{"formula": "B2CrO6", "sg": "Ibam", "xc": "r2SCAN meta-GGA", "remark": "has imaginary modes", "static dielectric constant": 15.0}
{"formula": "CeLa3N6Nd2", "sg": "C2/m", "xc": "r2SCAN meta-GGA", "plasma frequency [eV]": 2.70, "rms Fermi velocity [×10⁵ m/s]": 4.53, "resistivity times mean free path [×10⁻¹⁶ Ω m²]": 31.3, "lowest plasma frequency [eV]": 2.60, "highest plasma frequency [eV]": 2.86, "resistivity times mean free path along best axis [×10⁻¹⁶ Ω m²]": 27.9}
{"formula": "wurtzite ZnO", "sg": "P63mc", "case": "S on O's site next to a vacancy of O", "xc": "PBE0", "transition level above valence band (+2/0) [eV]": 2.01}
{"formula": "Heusler Pd2SnTi", "case": "double counting: fixed, bands: pbesol, kelvin: 600", "xc": "PBEsol+DMFT at 600 K with a fixed double counting, paramagnetic", "paramagnet's gap by DMFT [eV]": 0.0, "mass enhancement by DMFT": 1.23, "electronic heat capacity coefficient γ by DMFT, per formula unit [mJ/(mol K²)]": 6.2, "paramagnet's largest lasting local moment along one axis by DMFT [μB]": 0.24, "largest instantaneous local moment along one axis by DMFT [μB]": 1.64}
{"formula": "Nb3Si2Ti3", "sg": "R32", "xc": "r2SCAN meta-GGA", "absorption of a small sphere in water (400 to 700 nm) [μm²/μm³]": 13, "absorption of a small sphere in water (700 to 1350 nm) [μm²/μm³]": 4.6}
{"formula": "RbPbPS4", "sg": "P212121", "xc": "r2SCAN meta-GGA", "remark": "signs depend on the cell's orientation", "second-harmonic coefficient (d14) [pm/V]": 0.69}
{"formula": "NiPY(10-10) surface", "sg": "P63/mmc", "case": "outermost layer 0.5 Y (out of 2 Y), subsurface Ni (out of NiP), P (out of NiP), 1.5 Y (out of 2 Y) and NiP", "xc": "r2SCAN meta-GGA", "work function [eV]": 2.92}
{"formula": "Ge2IrRuY2", "sg": "Pmc21", "xc": "r2SCAN meta-GGA", "nearest neighbours (Ru–Ge) [Å]": 2.51, "nearest neighbours (Ir–Ge) [Å]": 2.54, "nearest neighbours (Y–Ru) [Å]": 2.96, "nearest neighbours (Y–Ir) [Å]": 2.98}
{"formula": "Ta2NbIn", "sg": "P4/mmm", "xc": "r2SCAN meta-GGA", "interband ε2 (0.5 eV)": 47, "interband ε2 (0.75 eV)": 38, "interband ε2 (1 eV)": 37, "interband ε2 (1.25 eV)": 38, "interband ε2 (1.5 eV)": 35, "interband ε2 (2 eV)": 26}
{"formula": "amorphous Si78La22 oxynitride with 35% N", "xc": "r2SCAN+rVV10", "remark": "a learned potential made the glass; this method failed its lab check; its conductivities tend to be low", "Allen-Feldman thermal conductivity (100 K) [W/(m K)]": 0.351, "Allen-Feldman thermal conductivity (150 K) [W/(m K)]": 0.508, "Allen-Feldman thermal conductivity (200 K) [W/(m K)]": 0.623, "Allen-Feldman thermal conductivity (250 K) [W/(m K)]": 0.709, "Allen-Feldman thermal conductivity (400 K) [W/(m K)]": 0.861, "Allen-Feldman thermal conductivity (500 K) [W/(m K)]": 0.915}
{"formula": "Ag2PbS4Zn", "sg": "I-4", "case": "(001) biaxial strain, ε = -1.5%", "xc": "PET-OMat-S (machine-learned potential)", "volume [Å³/atom]": 24.1}
{"formula": "Ba6I3RhS2", "sg": "C2/m", "xc": "r2SCAN+rVV10", "nearest neighbours (Ba–Rh) [Å]": 2.99, "nearest neighbours (Ba–S) [Å]": 3.14, "nearest neighbours (Ba–I) [Å]": 3.58}
{"formula": "Ca3SnBi4", "sg": "Pmn21", "xc": "r2SCAN+rVV10", "electrons per atom (filled shells, Sn 5s)": 1.7, "band centre from the Fermi level (filled shells, Sn 5s) [eV]": -6.74, "electrons per atom (filled shells, Sn 5p)": 2.8, "electrons per atom (filled shells, Bi 6s)": 1.9, "band centre from the Fermi level (filled shells, Bi 6s) [eV]": -10.70, "electrons per atom (filled shells, Bi 6p)": 3.9}
{"formula": "interface between Mo (110) and Hf-terminated SrHfO3 (010)", "xc": "r2SCAN+rVV10", "remark": "this method failed a lab check: a work of adhesion's change between two substrates", "work of separation [J/m²]": 1.71, "work of adhesion (at most twice the metal's surface energy) [J/m²]": 1.71, "contact angle [degrees]": 120}
{"formula": "As2Mg", "sg": "C2/m", "xc": "r2SCAN+rVV10", "density [g/cm³]": 4.70, "energy above competing phases [meV/atom]": 348, "cohesive energy [eV/atom]": 2.76, "states at Fermi level [per eV per atom]": 0.31}
{"formula": "H6Rb4Zn", "sg": "Cm", "xc": "r2SCAN meta-GGA", "energy above hull [meV/atom]": 55, "cohesive energy [eV/atom]": 1.93, "density [g/cm³]": 2.74}